1. CoWO4·H2O in C2/m, double counting: following, kelvin: 600: PBEsol+DMFT at 600 K magnetic ions' share of the states at the poorer edge of the gap by DMFT, taken as 0 if there is no gap or a wide band sets it 0.0 %
2. MnOsIr3 in Cm, double counting: fixed, kelvin: 600: PBEsol+DMFT at 600 K with a fixed double counting magnetic ions' share of the states at the poorer edge of the gap by DMFT, taken as 0 if there is no gap or a wide band sets it 0.0 %
3. YFeNi4 in Cmmm, double counting: fixed, kelvin: 600: PBEsol+DMFT at 600 K with a fixed double counting magnetic ions' share of the states at the poorer edge of the gap by DMFT, taken as 0 if there is no gap or a wide band sets it 0.0 %
4. paramontroseite vanadium(IV) oxide: PBEsol+DMFT at 600 K magnetic ions' share of the states at the poorer edge of the gap by DMFT, taken as 0 if there is no gap or a wide band sets it 0.0 %
5. AcLaO6Ti2 in R32, double counting: following, kelvin: 600: PBEsol+DMFT at 600 K magnetic ions' share of the states at the poorer edge of the gap by DMFT, taken as 0 if there is no gap or a wide band sets it 0.0 %
6. CuMnF4 in Pc, double counting: following, kelvin: 600: PBEsol+DMFT at 600 K magnetic ions' share of the states at the poorer edge of the gap by DMFT, taken as 0 if there is no gap or a wide band sets it 70 %
7. Ni5Sr in P6/mmm, double counting: fixed, kelvin: 600: PBEsol+DMFT at 600 K with a fixed double counting magnetic ions' share of the states at the poorer edge of the gap by DMFT, taken as 0 if there is no gap or a wide band sets it 0.0 %
8. Mn3(BO3)2 (manganese orthoborate) in R-3, double counting: following, kelvin: 600: PBEsol+DMFT at 600 K magnetic ions' share of the states at the poorer edge of the gap by DMFT, taken as 0 if there is no gap or a wide band sets it 0.0 %, mean lasting moment of the Mn atoms by DMFT 4.9 μB